CuZr2(AsO4)3 (#167); r2SCAN; total spin moment 0.00 μB/formula unit
CsRbSe3 (#36); r2SCAN; total spin moment 0.00 μB/formula unit
NiTaF6 (#225); vdW-DF-cx (remark: another spin order may be lower); total spin moment 1.41 μB/formula unit
Sc3Te (Cmcm); r2SCAN+rVV10 (remark: the magnetic order is undecided); total spin moment 0.97 μB/formula unit
Ca26BiS27 (#139); r2SCAN (remark: the magnetic order is undecided); total spin moment 1.00 μB/formula unit
Ca3N2 (R-3c); r2SCAN; total spin moment 0.00 μB/formula unit
Ca8NiN2 (#12); r2SCAN; total spin moment 0.54 μB/formula unit
LiRaAs (#194); r2SCAN+rVV10; total spin moment 0.00 μB/formula unit
KTi2TaO6 (#99); RPBE (remark: not the ground state); total spin moment 1.63 μB/formula unit
chalcopyrite CuInSe2 (#122); r2SCAN+rVV10; total spin moment 0.00 μB/formula unit
LaIrGeO (#129); r2SCAN; total spin moment 0.00 μB/formula unit
Zr4VFe5 (#123); r2SCAN; total spin moment 2.65 μB/formula unit
Cs2CdSnPo4 (I-42m); r2SCAN+rVV10; total spin moment 0.00 μB/formula unit
Ca2AgN (#11); r2SCAN; total spin moment 0.00 μB/formula unit
InGeAsO6 (#102); r2SCAN+rVV10; total spin moment 0.00 μB/formula unit
Li3Nd3Mo2O12 (Ia-3d); r2SCAN (remark: 4f moments left out); total spin moment 0.00 μB/formula unit
La2InSb (Cmcm); r2SCAN; total spin moment 0.00 μB/formula unit
Ti5FeZn4 (#123); r2SCAN; total spin moment 0.36 μB/formula unit
TlBS3 (#14); r2SCAN+rVV10; total spin moment 0.00 μB/formula unit
EuNiGa2 (Cmcm); r2SCAN (remark: the magnetic order is undecided); total spin moment 7.07 μB/formula unit
Cs2InCrI6 (#225); r2SCAN+SOC (remark: not the ground state); total spin moment 3.02 μB/formula unit
ScZr5 (P-62m); r2SCAN; total spin moment 0.00 μB/formula unit
Cs2TlScF6 (#87); r2SCAN; total spin moment 0.00 μB/formula unit
Tl2ZnCoF6 (#225); r2SCAN+U; total spin moment 0.00 μB/formula unit
KAgV2Te2O12 (#9); r2SCAN+U; total spin moment 0.00 μB/formula unit
Sc3CSb (#221); r2SCAN; total spin moment 0.00 μB/formula unit
Cu2HgGeSe2S2 (C2); r2SCAN+rVV10; total spin moment 0.00 μB/formula unit
MnIr5Al4 (#123); OFR2 (remark: other calculations of this phase find no net moment); total spin moment 4.40 μB/formula unit
MnSeTe (#156); HSE06; total spin moment 3.05 μB/formula unit
Na2La2Ag(BO3)3 (#46); r2SCAN; total spin moment 0.00 μB/formula unit
GdVO4 (I41/amd); PBEsol+U (remark: other calculations of this phase find no net moment); total spin moment 7.00 μB/formula unit
Ti3CrAl2 (#164); r2SCAN; total spin moment 0.00 μB/formula unit